Computed values

[r2SCAN+rVV10] monoclinic Ba2Mg3F10 (space group C2/m, #12): theoretical density = 4.58 g cm⁻³, E_hull (compound itself excluded from the hull) = -3 meV atom⁻¹, crystal binding energy relative to isolated atoms = 5.29 eV per atom
[DFT-r2SCAN] hexagonal Sc2TeS (space group P63/mmc, #194): theoretical density = 4.93 g cm⁻³, E_hull (compound itself excluded from the hull) = -26 meV atom⁻¹, crystal binding energy relative to isolated atoms = 5.08 eV per atom, electronic DOS g(E_F) = 0.31 per eV per atom